{"formula": "monoclinic Mn6Fe6CoNi2", "sg": "Cm", "xc": "PBEsol", "remark": "doubtful; another spin order may be lower", "total magnetic moment [μB per formula unit]": 1.46}
{"formula": "Nd4As3H3", "sg": "I-43d", "xc": "r2SCAN+rVV10", "remark": "4f moments left out", "total magnetic moment [μB per formula unit]": 0.00}